Ca₆HfO₈ (Fm3̄m), vacant calcium site (VCa), in the growth environment that most promotes this defect
functional: r2SCAN with HSE06 band edges
defect formation energy at the valence band maximum (q = +1): 3.75 eV
defect formation energy at the valence band maximum (q = -1): 4.75 eV
defect formation energy at the valence band maximum (q = -2): 6.38 eV

LaPd2Ga5 (Immm)
functional: r2SCAN
absorption cross section per unit volume of a small sphere in water from 400 to 700 nm: 15 μm²/μm³
absorption cross section per unit volume of a small sphere in water from 700 to 1350 nm: 4.6 μm²/μm³

Hf2Zr6Co3Au (C222)
functional: r2SCAN
DOS at the Fermi level: 1.03 per eV per atom

PtLi₇ (Fm3̄m), +2% (001) biaxial strain
functional: r2SCAN
mass density: 3.256 g/cc
longest Li bond length in the first coordination shell: 2.854 angstrom
εzz (z normal to the (001) plane): -3.578 %

Ba₂VF₈ (C2/m)
functional: r2SCAN+U
V local moment: 0.78 μ_B

melt-quenched amorphous 72.9ZnO–22.9ZrO₂–4.2In₂O₃ (mol%)
functional: r2SCAN+rVV10
remark: a learned potential made the glass; this method failed its lab check; its conductivities tend to be low
Allen-Feldman thermal conductivity at 600 K: 0.955 W/m·K

NaTlAg₂Te₂ (P3̄m1)
functional: r2SCAN+rVV10
me*: 0.11 mₑ

Ca₂InAlF₈ (P2/m)
functional: r2SCAN
average atomic basin volume of calcium from Bader analysis: 12.6 Å3
average atomic basin volume of indium from Bader analysis: 26.5 Å3
average atomic basin volume of aluminum from Bader analysis: 3.1 Å3
average atomic basin volume of fluorine from Bader analysis: 15.5 Å3

ScZrCuZn (F-43m)
functional: r2SCAN
average atomic basin volume of scandium from Bader analysis: 11.6 Å3
average atomic basin volume of zirconium from Bader analysis: 17.2 Å3
average atomic basin volume of copper from Bader analysis: 21.0 Å3
average atomic basin volume of zinc from Bader analysis: 21.4 Å3

ZrTi2Ru3 (P4/mmm)
functional: HSE06
elastic stiffness constant C33: 455.9 GPa
elastic stiffness constant C44: 90.76 GPa
polycrystalline Poisson's ratio ν (Hill average): 0.278
polycrystalline longitudinal elastic wave velocity vl: 6.550 km/s
aggregate shear-wave velocity VS: 3.631 km/s
θD from elastic constants: 486.0 K

HfZrAu₆ (Pmm2)
functional: r2SCAN
total DOS at the Fermi energy calculated with SOC: 0.44 per eV per atom

Cs₂FeCl₄ (I4/mmm)
functional: r2SCAN+U+rVV10
bulk/shear modulus ratio: 3.07
vl: 3.05 km/s
transverse sound velocity: 1.45 km/s
mean sound velocity vm: 1.63 km/s
Debye characteristic temperature: 155 K
lower limit of lattice thermal conductivity: 0.34 W/m·K

MnInAlSe₄ (I4̄)
functional: r2SCAN+rVV10 shifted to the HSE06 gap
n(E ⊥ c) at 589 nm: 2.61
index of refraction along c at a wavelength of 589 nm: 2.60

CuAlSnTe₄ (I4̄)
functional: r2SCAN
lowest zone-center optical phonon frequency (negative if imaginary): 55.13 1/cm

BaPd₂SnSb(011) surface (P2₁/m)
functional: r2SCAN
surface energy per unit area: 0.80 J/m2

NiMnCr₂O₆ (R3)
functional: r2SCAN+U
ΔE_hull: 9 meV per atom
mass density: 5.41 g/cc

Pmn2₁ AgCd₂GaS₄(010) on a R3̄m KErS₂(0001) substrate
functional: r2SCAN+rVV10 with HSE06 band edges
remark: 4f levels left out
ΔEv (AgCd₂GaS₄ relative to KErS₂): -1.92 eV
ΔEc (AgCd₂GaS₄ relative to KErS₂): -2.89 eV

Im3̄m Na(110)/Fm3̄m Li₂O(111)
functional: r2SCAN+rVV10
minimum distance across the interface d_min: 3.20 angstrom
interface dipole: 0.901 eV

La₂RhAu₃Ge₄ (P4̄m2)
functional: r2SCAN
real part of the dielectric constant at a wavelength of 633 nm: -0.78
imaginary part of the dielectric function at 633 nm: 17

Ce₃AlS₆ (Cmc2₁)
functional: r2SCAN
Ce 5d electron count per atom (filled states): 1.7
Ce 4f electron count per atom (filled states): 1.2
mean energy of the filled cerium 4f states measured from the valence band edge: -0.39 eV
Al 3p electron count per atom (filled states): 1.6
S 3p electron count per atom (filled states): 4.7
mean energy of the filled sulfur 3p states measured from the valence band edge: -3.31 eV

Sc₇Si₃ (R3̄)
functional: r2SCAN
mass density: 3.17 g/cc
energy above the lowest-energy combination of other phases: 31 meV per atom
cohesive energy (E_coh): 4.84 eV/atom
density of states at the Fermi level: 0.64 per eV per atom

Immm V₃B₄(001)/I4/mmm TiGa₃(001)
functional: r2SCAN+rVV10
work of separation: 4.31 J/m2
minimum distance across the interface d_min: 2.30 angstrom
ΔΦ (V₃B₄ relative to TiGa₃): -0.19 eV

Mg₃Pt₅ (Cmmm)
functional: r2SCAN
bulk modulus B: 169 GPa

calcite-type aluminum orthoborate (R3̄c)
functional: a fit to the RPA's screening (on r2SCAN's bands)
screening wave vector: 1.55 Å⁻¹

Ta₃Ru₄Cu (Pmmm)
functional: PBEsol
lowest zone-center optical phonon frequency (negative if imaginary): 77.31 1/cm

Y₃RhPtIn₃Ge (P6̄)
functional: r2SCAN
Y 4d electron count per atom (filled states): 2.0
barycentre of the filled part of the Y 4d band referenced to the Fermi energy: -2.44 eV
Rh 4d electron count per atom (filled states): 8.4
barycentre of the filled part of the Rh 4d band referenced to the Fermi energy: -2.22 eV
Pt 5d electron count per atom (filled states): 9.0
barycentre of the filled part of the Pt 5d band referenced to the Fermi energy: -3.51 eV

La₄Fe₃Al₁₆ (P4/mmm)
functional: r2SCAN
C11: 153 GPa
C12: 42.7 GPa
C13: 32.4 GPa
C33: 164 GPa
C44: 56.7 GPa
C66: 70.1 GPa

CoRuCuAl₂ (Pmn2₁), SL with (m, n) = (2, 2)
functional: PET-OMat-S (machine-learned potential)
shear modulus (VRH average): 79.27 GPa
aggregate Young's modulus Y (VRH): 205.2 GPa
polycrystalline Poisson's ratio ν (Hill average): 0.294
polycrystalline longitudinal elastic wave velocity vl: 6.103 km/s
aggregate shear-wave velocity VS: 3.297 km/s
θD from elastic constants: 470.3 K

TaMn₄Ru (F4̄3m), (111)-plane biaxial strain: +2%, cell clamped out of plane
functional: MACE-MPA-0 (machine-learned potential)
energy relative to the unstrained structure: 10.79 meV per atom
mean in-plane stress σ∥ (positive = tensile): 7.294 GPa

Cr₃MnGa₂ (P4mm)
functional: r2SCAN
median-to-maximum ratio of the plasma frequencies along the three principal axes: 1
solar absorption efficiency of a flat surface: 47 %
luminous transmittance in daylight (10 nm film): 21 %
−ε′/ε″ (633 nm): 0.00
reflectivity at 633 nm: 49 %
633 nm reflectivity contrast between light polarizations: 4 points

Ba₂Pd₆BAs (R3̄m)
functional: r2SCAN
mean Bader charge on barium atoms: 1.29 e
mean Bader charge on palladium atoms: -0.36 e
mean Bader charge on boron atoms: 0.13 e
mean Bader charge on arsenic atoms: -0.55 e

Y₄PdGa₃ (Pmm2)
functional: r2SCAN
Drude plasma energy ħΩ_p: 2.51 eV
rms electron group velocity at EF: 2.77 ×10⁵ m/s
resistivity–mean free path product (ρλ): 23.7 ×10⁻¹⁶ Ω m²
plasma frequency along the direction where it is lowest: 1.46 eV
ωp,max: 3.20 eV
ρ0λ along the best axis: 15.2 ×10⁻¹⁶ Ω m²